First-principles data

| crystal | space group | system | theory | bulk modulus B [GPa] |
|---|---|---|---|---|
| Nb12Sn3Sb | Pmmm | - | r²SCAN | 173 |
| CaO4Y2 | Fd-3m, cubic | - | r²SCAN | 120 |
| AuCu3Ti4 | P4mm, tetragonal | - | r²SCAN | 149 |
| AlGa2PdY | I-4m2, tetragonal | - | r²SCAN | 105 |
| Co6Ge2Si | Amm2 | - | r²SCAN | 195 |
| MoRu3 | Pmm2, orthorhombic | - | r²SCAN | 318 |
| Ag3Au2Sn | Fddd, orthorhombic | - | PBEsol | 123 |
| Ni2O6TaY | R3, rhombohedral | cell parameters taken from ScNi2TaO6 | CHGNet 0.3.0 (machine-learned potential) | 186 |
| strontium tetrafluoroberyllate | P21/c, monoclinic | - | r²SCAN | 60 |
| As3Ho2O12Tl | C2/c, monoclinic | - | r2SCAN+rVV10 | 164 |
| BeCrS7Sm3 | P63, hexagonal | - | r²SCAN | 63 |
| CaPdRuSi2 | I-4m2, tetragonal | - | r²SCAN | 127 |
| BiO4Y | C2/c, monoclinic | - | SevenNet-l3i5 (machine-learned potential) | 116 |
| CNbV2 | Cmcm, orthorhombic | - | r²SCAN | 256 |
| S4SiZn2 | I-4, tetragonal | - | r²SCAN | 53 |
| Cd3S2Se2Te2Zn3 | Cm, monoclinic | - | PBEsol | 54 |
| Al3Ir3Si | R-3m, rhombohedral | cell parameters taken from Co3Al3Si | PET-OMat-S (machine-learned potential) | 426 |
| Li2Mg2AlGaO6 | C2 | - | PBEsol | 151 |
| CrNi2Cu | P4/mmm | - | r²SCAN | 179 |
| Sn2Te5 | C2/m | - | PET-MAD-S 1.6 (machine-learned potential) | 15 |
| AuIn2La3MgPt2 | Amm2, orthorhombic | - | r²SCAN | 82 |
| GaMgY2 | P4/mmm, tetragonal | - | r²SCAN | 56 |
| AsPTiZr | P63mc, hexagonal | - | r²SCAN | 135 |
| S6Sb3Y | P21/m, monoclinic | - | r2SCAN+rVV10 | 35 |
| Ba2PtAs2 | C2/m | - | r2SCAN+rVV10 | 55 |
| Mg3PdZn2 | P4/mmm, tetragonal | - | r²SCAN | 70 |
| GeIn2Se | I41/amd, tetragonal | - | r2SCAN+rVV10 | 63 |
| Zr6P2N | C2/m | - | r²SCAN | 147 |
| Ca2F2S | P-3m1, trigonal | - | r2SCAN+rVV10 | 75 |
| FeHfRuSn | F-43m, cubic | - | r²SCAN | 176 |
| Mo3V4 | R-3m, rhombohedral | - | r²SCAN | 228 |
| BiCs2F6Tl | Fm-3m, cubic | - | r²SCAN | 33 |